PET-OMAD-S (machine-learned potential) predicts that Ti₃Ru₂Os [No. 164] has a mean linear thermal expansion coefficient at 300 K of 7.421 10⁻⁶/K, a mean Grüneisen parameter at 300 K of 1.794, a heat capacity at constant pressure at 300 K of 138.66 J/(mol K) and an entropy at 298.15 K of 164.70 J/(mol K).